Calculated properties

With optB88-vdW, we obtain for Ni$_3$CoZr$_2$Ge$_3$ (Amm2) a density of states within about 0.2 eV of the Fermi level of 0.678 states/eV per atom.

Calculations on AgPdZr (I4mm) with DFT-PBEsol yield a density of states within about 0.2 eV of the Fermi level of 0.472 states/eV per atom, a mean Fermi velocity of 4.518 10⁵ m/s, a shear modulus (Hill average) of 51.02 GPa, a Young's modulus (Hill average) of 137.5 GPa, an elastic constant C11 of 182.9 GPa and an elastic constant C12 of 154.7 GPa.

Calculations on GaZn$_2$SrSi (I4mm) (under uniaxial strain of +1.6% in the [100] direction) with DFT-PBEsol yield a density of states within about 0.2 eV of the Fermi level of 0.248 states/eV per atom, an energy relative to the unstrained cell of 1.491 meV/atom and a uniaxial stress, positive in tension of 1.650 GPa.

Calculations on LaSr (P4/nmm) with WC yield a density of states within about 0.2 eV of the Fermi level of 1.212 states/eV per atom.

With DFT (LDA), we obtain for SnAgPd$_2$ (Fm-3m) a density of states within about 0.2 eV of the Fermi level of 0.397 states/eV per atom and a mean Fermi velocity of 9.064 10⁵ m/s.

Calculations on AgInSSe (R-3m) (using the YAgSSe cell parameters) with DFT (r2SCAN) yield a density of states within about 0.2 eV of the Fermi level of 0.233 states/eV per atom.

Calculations on MoSrS$_3$ (Pm-3m) with DFT (LDA) yield a density of states within about 0.2 eV of the Fermi level of 0.536 states/eV per atom.

Calculations on bcc Ga (Im-3m) with r2SCAN+D3(BJ) yield a density of states within about 0.2 eV of the Fermi level of 0.382 states/eV per atom, a mean Fermi velocity of 17.73 10⁵ m/s and an energy relative to the Pa-3 structure of 5.52 meV/atom.

Calculations on a slab model of the (101) surface of Sn$_4$AuIr (~11 Å thick ({111} of the parent cubic lattice)) with hybrid DFT (HSE06) yield a density of states within about 0.2 eV of the Fermi level of 0.329 states/eV per atom.

Calculations on AgIrW$_2$ (Pmm2) (4 GPa) with BEEF-vdW yield a density of states within about 0.2 eV of the Fermi level of 0.683 states/eV per atom and a mean Fermi velocity of 3.865 10⁵ m/s.

With DFT-PBEsol, we obtain for B2 ZnO a density of states within about 0.2 eV of the Fermi level of 0.255 states/eV per atom and a mean Fermi velocity of 1.481 10⁵ m/s.

With PBEsol+SOC, we obtain for LaAuZn2Ga (I-4m2) a density of states within about 0.2 eV of the Fermi level of 0.692 states/eV per atom.

With vdW-DF-cx, we obtain for AlIn$_2$Mn$_5$ (I4/mmm) a density of states within about 0.2 eV of the Fermi level of 0.849 states/eV per atom, a spin polarisation near the Fermi level of -1.21 % and a largest spin moment on one atom of 2.234 μB.

With AM05, we obtain for ZnAuAgPd$_2$ (Cmcm) a density of states within about 0.2 eV of the Fermi level of 0.286 states/eV per atom.

Calculations on SnGe$_3$ (I-42d) with DFT (LDA) yield a density of states within about 0.2 eV of the Fermi level of 0.025 states/eV per atom.

Calculations on SrAgCuGe2 (I-4m2) with rMS-RPBEl yield a density of states within about 0.2 eV of the Fermi level of 0.313 states/eV per atom.